Computed values

## CuGaGeSiAsP<sub>3</sub> (space group P1)
an optimally tuned hybrid (PBE-based) results
tuned share of exact exchange at short range: 20.3 %
spread of the Wannier function that it's tuned on: 3.31 Å²

## CuHg2BS4 (space group I-4)
an optimally tuned hybrid (PBE-based) results
tuned share of exact exchange at short range: 23.2 %
spread of the Wannier function that it's tuned on: 2.40 Å²

## SrY<sub>2</sub>O<sub>4</sub> (space group Pnma)
an optimally tuned hybrid (PBE-based) results
tuned share of exact exchange at short range: 26.8 %
spread of the Wannier function that it's tuned on: 1.24 Å²

## Ca<sub>2</sub>Sn<sub>3</sub>O<sub>8</sub> (space group C2/m)
an optimally tuned hybrid (PBE-based) results
tuned share of exact exchange at short range: 26.5 %
spread of the Wannier function that it's tuned on: 0.97 Å²